First-principles data

According to r2SCAN meta-GGA, SrCa2Sn9 [No. 123] has a formation energy relative to the convex hull of 65 meV per atom, a cohesion energy of 3.30 eV atom⁻¹, a density of states at the Fermi level of 0.27 per eV per atom, a γ_bare of 7.6 mJ/(mol K²), a ρ_calc of 6.28 g/cm^3 and a ΔEf with SOC of -0.358 eV atom⁻¹.
At the PBEsol+DMFT level, Mo2PtNi [No. 47] shows a coefficient of the T-linear term in the electronic heat capacity of 8.724 mJ/(mol K²).